Computed values

When AcMgSi in P6_3/mmc, #194 is calculated with DFT (r2SCAN), the conventional cell volume (6 atoms) is 164.8 Å³.
When Mn2Fe4MgZnN2 in I4/mmm is calculated with PET-OMat-S (machine-learned potential), the unit cell volume (20 atoms) is 222.2 Å³.
We ran SevenNet-0 (machine-learned potential) on ZrHfN2 in Pmma, #51 and found that its unit cell volume is 95.91 Å³ and its number of formula units Z is 2.
When Ca4SiN4 in P2_1/c, #14 is calculated with DFT (r2SCAN), the cell volume is 534.6 Å³ and the number of atoms in the cell is 36.
We ran DFT (r2SCAN) on NiGa3O3 in P1 and found that its cell volume (Z = 11) is 836.2 Å³.
We ran DFT (PBEsol) on wurtzite AlSb in P63mc and found that its cell volume V is 116.4 Å³ and its number of formula units Z is 2.
We ran r2SCAN+rVV10 on Rb4Ce3ThS8 in R-3m, #166 and found that its volume of the unit cell (hexagonal axes) is 1407 Å³, its number of atoms in the cell is 48 and its volume per atom is 29.32 Å³.
We ran DFT (r2SCAN) on Sc3Co4Al8 in Fm-3m, #225 and found that its conventional cell volume (120 atoms) is 1742 Å³ and its volume per atom is 14.52 Å³.
We ran DFT (r2SCAN) on Sc3Zn2Ga in P-3m1, #164 and found that its unit cell volume is 111.0 Å³, its number of formula units Z is 1 and its volume per atom is 18.51 Å³.
We ran PET-OMat-S (machine-learned potential) on Cs4ZnHgCl8 in Pm, #6 and found that its volume of the unit cell (14 atoms) is 544.4 Å³.
We ran DFT (r2SCAN) on BaZn3O4 in Cmc2_1, #36 and found that its cell volume is 431.0 Å³ and its number of atoms in the cell is 32.
When TaRuCoCu in F-43m is calculated with r2SCAN+rVV10, the cell volume is 210.9 Å³ and the number of atoms in the cell is 16.